Computed values

Experiment gives VS (P63/mmc) a standard entropy of 60.7 J/(mol K) (B8, 298 K). When VS (space group P63/mmc) is calculated with harmonic phonons (r2SCAN, with PBEsol+U's Born charges), the most imaginary phonon (negative, or 0 if there is none) by r2SCAN is 0 cm⁻¹, the top of the phonon spectrum by r2SCAN is 372 cm⁻¹, the mean phonon frequency by r2SCAN is 243 cm⁻¹, the ratio of the lowest phonon gap's upper edge to its lower (1 if there is no gap) by r2SCAN is 1.13, the zero-point energy by r2SCAN is 45.2 meV per atom and the vibrational entropy at 298 K by r2SCAN is 48.4 J/(mol K).
When Rb3Ag2CdCl9 (space group P-3m1) is calculated with r2SCAN+rVV10, the energy above hull is 28 meV/atom, the cohesive energy is 2.96 eV/atom, the states at Fermi level is 0.22 per eV per atom, the unenhanced Sommerfeld coefficient is 7.7 mJ/(mol K²) and the density is 3.78 g/cm³.
When MnRuSi2 (space group P21) is calculated with PBEsol+DMFT, the electronic heat capacity coefficient γ is 14.236 mJ/(mol K²).
We ran r2SCAN on Ca8Mg2Zn (space group C2/m) and found that its energy above hull is 42 meV/atom, its cohesive energy is 2.00 eV/atom, its states at Fermi level is 1.12 per eV per atom, its unenhanced Sommerfeld coefficient is 29.0 mJ/(mol K²) and its density is 1.86 g/cm³.
We ran r2SCAN+rVV10 on ordered Ba0.5Ca0.5AgAs (space group P-3m1) and found that its isochoric heat capacity (50 K) is 35.1 J/(mol K), its isochoric heat capacity (100 K) is 58.2 J/(mol K), its isochoric heat capacity (200 K) is 69.9 J/(mol K), its isochoric heat capacity (298 K) is 72.6 J/(mol K), its isochoric heat capacity (600 K) is 74.1 J/(mol K) and its isochoric heat capacity (1000 K) is 74.7 J/(mol K).
When NbWSSe3 (space group P3m1) is calculated with PBEsol+DMFT, the electronic heat capacity coefficient γ is 7.980 mJ/(mol K²).
We ran r2SCAN on ScBiO4 (space group Cmmm) and found that its lowest optical phonon at the zone centre (negative if imaginary) is 104.5 cm⁻¹, its mean linear thermal expansion coefficient at 300 K is 3.965 10⁻⁶/K, its mean Grüneisen parameter at 300 K is 0.771, its heat capacity at constant pressure at 300 K is 116.94 J/(mol K) and its entropy at 298.15 K is 117.78 J/(mol K).
When HfZr3 (space group Pmm2) is calculated with r2SCAN, the energy above hull is 35 meV/atom, the cohesive energy is 5.85 eV/atom, the states at Fermi level is 0.71 per eV per atom, the unenhanced Sommerfeld coefficient is 6.68 mJ/(mol K²), the density is 8.09 g/cm³ and the formation energy with spin-orbit coupling is 0.011 eV/atom.
We ran r2SCAN+U on ZnCo2SbO6 (space group P1) and found that its vibrational entropy (50 K) is 9 J/(mol K), its vibrational entropy (100 K) is 41 J/(mol K), its vibrational entropy (200 K) is 118 J/(mol K), its vibrational entropy (298 K) is 187 J/(mol K), its vibrational entropy (600 K) is 337 J/(mol K) and its vibrational entropy (1000 K) is 459 J/(mol K).
When WMo2S2Te4 (space group P3m1) (+2% uniaxial strain along [11-20], other dimensions held) is calculated with PBEsol+DMFT, the electronic heat capacity coefficient γ is 1.539 mJ/(mol K²).
When vanadium ditelluride (VTe2) (space group P-6m2) (+2% biaxial strain in the (0001) plane) is calculated with PBEsol+DMFT, the electronic heat capacity coefficient γ is 22.170 mJ/(mol K²).
When GeSbP (space group Pm) is calculated with r2SCAN+rVV10, the vibrational entropy (50 K) is 15.6 J/(mol K), the vibrational entropy (100 K) is 38.4 J/(mol K), the vibrational entropy (200 K) is 75.6 J/(mol K), the vibrational entropy (298 K) is 102.0 J/(mol K), the vibrational entropy (600 K) is 151.8 J/(mol K) and the vibrational entropy (1000 K) is 189.6 J/(mol K).
We ran r2SCAN on IrSiSe (space group P2_1/c) and found that its vibrational entropy (50 K) is 4.8 J/(mol K), its vibrational entropy (100 K) is 20.7 J/(mol K), its vibrational entropy (200 K) is 53.4 J/(mol K), its vibrational entropy (298 K) is 78.3 J/(mol K), its vibrational entropy (600 K) is 127.2 J/(mol K) and its vibrational entropy (1000 K) is 164.7 J/(mol K).
When a-Ta0.62Nb0.24La0.14O2.36 is calculated with r2SCAN+rVV10 (remark: a learned potential made the glass), the vibrational entropy at 300 K is 2.51 k_B per atom and the zero-point energy is 69.7 meV/atom.
We ran r2SCAN+rVV10 on RhNb5Te12 (space group C2/m) and found that its energy above hull is 59 meV/atom, its cohesive energy is 4.35 eV/atom, its states at Fermi level is 0.44 per eV per atom, its unenhanced Sommerfeld coefficient is 18.5 mJ/(mol K²), its density is 7.11 g/cm³ and its formation energy with spin-orbit coupling is -0.476 eV/atom.
We ran PBEsol+DMFT on Y2Ti2Rh3 (space group R-3m) and found that its electronic heat capacity coefficient γ is 11.711 mJ/(mol K²).
When Ti2Ir (space group I4/mmm) is calculated with r2SCAN, the energy above hull is 0.0 meV/atom, the cohesive energy is 6.28 eV/atom, the states at Fermi level is 0.38 per eV per atom, the unenhanced Sommerfeld coefficient is 2.73 mJ/(mol K²), the density is 10.46 g/cm³ and the formation energy with spin-orbit coupling is -0.776 eV/atom.
We ran r2SCAN on Ti8CuSb2 (space group C2/m) and found that its energy above hull is 66 meV/atom, its cohesive energy is 4.51 eV/atom, its states at Fermi level is 0.77 per eV per atom, its unenhanced Sommerfeld coefficient is 19.9 mJ/(mol K²), its density is 6.05 g/cm³ and its formation energy with spin-orbit coupling is -0.287 eV/atom.
When Sr2ZnBiP (space group Cmc2_1) is calculated with r2SCAN+rVV10, the energy above hull is 35 meV/atom, the cohesive energy is 3.29 eV/atom, the states at Fermi level is 0.006 per eV per atom, the unenhanced Sommerfeld coefficient is 0.070 mJ/(mol K²), the density is 5.56 g/cm³ and the formation energy with spin-orbit coupling is -0.951 eV/atom.
When Ca2Ag7In12 (space group P-6) is calculated with r2SCAN, the energy above hull is 53 meV/atom, the cohesive energy is 2.69 eV/atom, the states at Fermi level is 0.36 per eV per atom, the unenhanced Sommerfeld coefficient is 17.8 mJ/(mol K²) and the density is 7.52 g/cm³.
When La3Ru2Ga2 (space group P2_1/m) is calculated with r2SCAN, the energy above hull is 42 meV/atom, the cohesive energy is 4.83 eV/atom, the states at Fermi level is 0.75 per eV per atom, the unenhanced Sommerfeld coefficient is 12.39 mJ/(mol K²) and the density is 7.66 g/cm³.
We ran PBEsol+DMFT on CoNi2Se4 (space group C2/m) (+0.5% biaxial strain in the (010) plane) and found that its electronic heat capacity coefficient γ is 13.538 mJ/(mol K²).
When HfCoPdIn (space group P-43m) is calculated with PBEsol+DMFT, the electronic heat capacity coefficient γ is 13.516 mJ/(mol K²).
We ran r2SCAN on TiRhIn (space group P-62m) and found that its energy above hull is 83 meV/atom, its cohesive energy is 4.73 eV/atom, its states at Fermi level is 0.35 per eV per atom, its unenhanced Sommerfeld coefficient is 2.52 mJ/(mol K²) and its density is 8.71 g/cm³.
We ran r2SCAN, quasi-harmonic to first order, at constant pressure, with the electrons' part, if any on M-yttrium niobate (YNbO4) and found that its heat capacity at constant pressure at 300 K by r2SCAN is 115.2 J/(mol K).
We ran r2SCAN on Cu6Zn3Ge (space group P2_1/m) and found that its energy above hull is 48 meV/atom, its cohesive energy is 3.20 eV/atom, its states at Fermi level is 0.25 per eV per atom, its unenhanced Sommerfeld coefficient is 5.8 mJ/(mol K²) and its density is 8.66 g/cm³.
We ran r2SCAN on TlCuHfS3 (space group Cmcm) and found that its vibrational entropy (50 K) is 43.2 J/(mol K), its vibrational entropy (100 K) is 93.6 J/(mol K), its vibrational entropy (200 K) is 171.6 J/(mol K), its vibrational entropy (298 K) is 225.0 J/(mol K), its vibrational entropy (600 K) is 325.8 J/(mol K) and its vibrational entropy (1000 K) is 401.4 J/(mol K).
When WMo2Ta (space group P4/mmm) is calculated with r2SCAN, the entropy at 298.15 K is 121.52 J/(mol K).
When Ta2V (space group I4/mmm) is calculated with r2SCAN, the lowest optical phonon at the zone centre (negative if imaginary) is 136.5 cm⁻¹, the mean linear thermal expansion coefficient at 300 K is 7.133 10⁻⁶/K, the mean Grüneisen parameter at 300 K is 1.697, the heat capacity at constant pressure at 300 K is 75.57 J/(mol K) and the entropy at 298.15 K is 113.79 J/(mol K).
We ran r2SCAN on Y3Ag (space group Immm) and found that its energy above hull is 61 meV/atom, its cohesive energy is 3.91 eV/atom, its states at Fermi level is 1.19 per eV per atom, its unenhanced Sommerfeld coefficient is 11.24 mJ/(mol K²) and its density is 5.44 g/cm³.
When DyNi2B2 (space group C2/c) is calculated with r2SCAN, the energy above hull is 0.0 meV/atom, the states at Fermi level is 0.44 per eV per atom, the unenhanced Sommerfeld coefficient is 5.20 mJ/(mol K²) and the density is 8.39 g/cm³.
When the (0 1 0) surface of Ti2WCo3Ge3 (space group Amm2) (10.5 Å film) is calculated with PBEsol+DMFT, the electronic heat capacity coefficient γ is 36.261 mJ/(mol K²).